[r2SCAN+U] monoclinic SrFe(PO4)F2 (space group P2_1/c, monoclinic): Pugh's ductility index (B/G) = 2.17, speed of sound (longitudinal) = 6.01 km s⁻¹, shear-wave speed cs = 3.21 km s⁻¹, mean sound speed = 3.59 km s⁻¹, T_Debye = 465 K, minimum phonon thermal conductivity = 1.3 W/(m K)
[r2SCAN+U] triclinic SrV(BO3)2 (space group P-1, triclinic): Pugh's ductility index (B/G) = 2.35, speed of sound (longitudinal) = 6.99 km s⁻¹, shear-wave speed cs = 3.64 km s⁻¹, mean sound speed = 4.07 km s⁻¹, T_Debye = 544 K, minimum phonon thermal conductivity = 1.6 W/(m K)
[r2SCAN] TbRu4P12 (space group Im-3) (remark: metallic, and in good metals electrons carry most of the heat): Pugh's ductility index (B/G) = 1.64, speed of sound (longitudinal) = 7.32 km s⁻¹, shear-wave speed cs = 4.25 km s⁻¹, mean sound speed = 4.71 km s⁻¹, T_Debye = 564 K, minimum phonon thermal conductivity = 1.4 W/(m K)
[r2SCAN] monoclinic double perovskite Sr2SmNbO6: Pugh's ductility index (B/G) = 2.00, speed of sound (longitudinal) = 6.36 km s⁻¹, shear-wave speed cs = 3.48 km s⁻¹, mean sound speed = 3.88 km s⁻¹, T_Debye = 474 K, minimum phonon thermal conductivity = 1.2 W/(m K)
[r2SCAN] trigonal LaAlTeO6 (space group P-31c, trigonal): Pugh's ductility index (B/G) = 2.28, speed of sound (longitudinal) = 6.56 km s⁻¹, shear-wave speed cs = 3.45 km s⁻¹, mean sound speed = 3.86 km s⁻¹, T_Debye = 489 K, minimum phonon thermal conductivity = 1.4 W/(m K)
[r2SCAN] tetragonal Ba2Ga3Al4Sn (space group P-4m2, tetragonal) (remark: metallic, and in good metals electrons carry most of the heat): Pugh's ductility index (B/G) = 1.44, speed of sound (longitudinal) = 4.56 km s⁻¹, shear-wave speed cs = 2.74 km s⁻¹, mean sound speed = 3.03 km s⁻¹, T_Debye = 313 K, minimum phonon thermal conductivity = 0.67 W/(m K)
[r2SCAN] trigonal PdRuF6 (space group P-31c, trigonal): Pugh's ductility index (B/G) = 2.13, speed of sound (longitudinal) = 3.89 km s⁻¹, shear-wave speed cs = 2.09 km s⁻¹, mean sound speed = 2.33 km s⁻¹, T_Debye = 296 K, minimum phonon thermal conductivity = 0.81 W/(m K)
[r2SCAN] rhombohedral Ni3PtGa3Al (space group R3, rhombohedral) (remark: metallic, and in good metals electrons carry most of the heat): Pugh's ductility index (B/G) = 2.45, speed of sound (longitudinal) = 5.21 km s⁻¹, shear-wave speed cs = 2.68 km s⁻¹, mean sound speed = 3.00 km s⁻¹, T_Debye = 381 K, minimum phonon thermal conductivity = 1.1 W/(m K)
[r2SCAN] tetragonal Ni3Pd5 (space group P4/mmm, tetragonal) (remark: metallic, and in good metals electrons carry most of the heat): Pugh's ductility index (B/G) = 2.61, speed of sound (longitudinal) = 5.10 km s⁻¹, shear-wave speed cs = 2.57 km s⁻¹, mean sound speed = 2.88 km s⁻¹, T_Debye = 360 K, minimum phonon thermal conductivity = 1.0 W/(m K)
[r2SCAN] Y3Mg3AuAl2 (space group P-62m) (remark: metallic, and in good metals electrons carry most of the heat): Pugh's ductility index (B/G) = 1.58, speed of sound (longitudinal) = 5.08 km s⁻¹, shear-wave speed cs = 2.98 km s⁻¹, mean sound speed = 3.30 km s⁻¹, T_Debye = 344 K, minimum phonon thermal conductivity = 0.75 W/(m K)
[r2SCAN] Tutton salt Rb2Cu(SO4)2·6H2O: Pugh's ductility index (B/G) = 2.65, speed of sound (longitudinal) = 3.94 km s⁻¹, shear-wave speed cs = 1.97 km s⁻¹, mean sound speed = 2.21 km s⁻¹, T_Debye = 297 K, minimum phonon thermal conductivity = 0.89 W/(m K)
[r2SCAN] monoclinic FePt3Sb8 (space group P2/m, monoclinic) (remark: metallic, and in good metals electrons carry most of the heat): Pugh's ductility index (B/G) = 1.89, speed of sound (longitudinal) = 4.24 km s⁻¹, shear-wave speed cs = 2.36 km s⁻¹, mean sound speed = 2.63 km s⁻¹, T_Debye = 275 K, minimum phonon thermal conductivity = 0.61 W/(m K)
[r2SCAN] rhombohedral BaNi2Cu (space group R-3m, rhombohedral) (remark: metallic, and in good metals electrons carry most of the heat): Pugh's ductility index (B/G) = 2.59, speed of sound (longitudinal) = 4.08 km s⁻¹, shear-wave speed cs = 2.06 km s⁻¹, mean sound speed = 2.31 km s⁻¹, T_Debye = 254 K, minimum phonon thermal conductivity = 0.62 W/(m K)
[r2SCAN+rVV10] monoclinic C9H6Cu3O9 (space group P2_1/m, monoclinic): Pugh's ductility index (B/G) = 1.84, speed of sound (longitudinal) = 4.97 km s⁻¹, shear-wave speed cs = 2.79 km s⁻¹, mean sound speed = 3.10 km s⁻¹, T_Debye = 431 K, minimum phonon thermal conductivity = 1.3 W/(m K)
[r2SCAN] monoclinic Cr2Ni6Pt (space group C2/m, monoclinic) (remark: metallic, and in good metals electrons carry most of the heat): Pugh's ductility index (B/G) = 2.05, speed of sound (longitudinal) = 5.60 km s⁻¹, shear-wave speed cs = 3.05 km s⁻¹, mean sound speed = 3.40 km s⁻¹, T_Debye = 448 K, minimum phonon thermal conductivity = 1.3 W/(m K)
[r2SCAN] tetragonal SrFe2AsP (space group I4mm, tetragonal): Pugh's ductility index (B/G) = 1.65, speed of sound (longitudinal) = 4.61 km s⁻¹, shear-wave speed cs = 2.67 km s⁻¹, mean sound speed = 2.96 km s⁻¹, T_Debye = 331 K, minimum phonon thermal conductivity = 0.78 W/(m K)
[r2SCAN] WRhPd (space group Cmcm) (remark: metallic, and in good metals electrons carry most of the heat): Pugh's ductility index (B/G) = 2.44, speed of sound (longitudinal) = 5.40 km s⁻¹, shear-wave speed cs = 2.78 km s⁻¹, mean sound speed = 3.11 km s⁻¹, T_Debye = 380 K, minimum phonon thermal conductivity = 1.0 W/(m K)
[r2SCAN] tetragonal Sr2Ir4Ge3Sb (space group P-4m2, tetragonal) (remark: metallic, and in good metals electrons carry most of the heat): Pugh's ductility index (B/G) = 2.77, speed of sound (longitudinal) = 4.26 km s⁻¹, shear-wave speed cs = 2.10 km s⁻¹, mean sound speed = 2.36 km s⁻¹, T_Debye = 261 K, minimum phonon thermal conductivity = 0.65 W/(m K)
[r2SCAN] Ti2VRh (space group P4/mmm) (remark: metallic, and in good metals electrons carry most of the heat): Pugh's ductility index (B/G) = 2.30, speed of sound (longitudinal) = 6.02 km s⁻¹, shear-wave speed cs = 3.16 km s⁻¹, mean sound speed = 3.53 km s⁻¹, T_Debye = 426 K, minimum phonon thermal conductivity = 1.1 W/(m K)
[r2SCAN] tetragonal Sc3Rh2Zn (space group P4/mmm, tetragonal) (remark: metallic, and in good metals electrons carry most of the heat): Pugh's ductility index (B/G) = 2.14, speed of sound (longitudinal) = 5.43 km s⁻¹, shear-wave speed cs = 2.91 km s⁻¹, mean sound speed = 3.25 km s⁻¹, T_Debye = 375 K, minimum phonon thermal conductivity = 0.94 W/(m K)
[r2SCAN] Tl2Re3S6 (space group C2/c): Pugh's ductility index (B/G) = 2.01, speed of sound (longitudinal) = 2.99 km s⁻¹, shear-wave speed cs = 1.63 km s⁻¹, mean sound speed = 1.82 km s⁻¹, T_Debye = 193 K, minimum phonon thermal conductivity = 0.44 W/(m K)
[r2SCAN] orthorhombic Zr4N (space group Cmce, orthorhombic) (remark: metallic, and in good metals electrons carry most of the heat): Pugh's ductility index (B/G) = 1.86, speed of sound (longitudinal) = 5.61 km s⁻¹, shear-wave speed cs = 3.14 km s⁻¹, mean sound speed = 3.50 km s⁻¹, T_Debye = 387 K, minimum phonon thermal conductivity = 0.91 W/(m K)
[r2SCAN] orthorhombic Y2Zn3Si (space group Pmc2_1, orthorhombic) (remark: metallic, and in good metals electrons carry most of the heat): Pugh's ductility index (B/G) = 1.40, speed of sound (longitudinal) = 5.32 km s⁻¹, shear-wave speed cs = 3.22 km s⁻¹, mean sound speed = 3.56 km s⁻¹, T_Debye = 393 K, minimum phonon thermal conductivity = 0.90 W/(m K)
[r2SCAN] orthorhombic FeAlSi2 (space group Cmcm, orthorhombic) (remark: metallic, and in good metals electrons carry most of the heat): Pugh's ductility index (B/G) = 1.66, speed of sound (longitudinal) = 8.09 km s⁻¹, shear-wave speed cs = 4.68 km s⁻¹, mean sound speed = 5.19 km s⁻¹, T_Debye = 660 K, minimum phonon thermal conductivity = 1.8 W/(m K)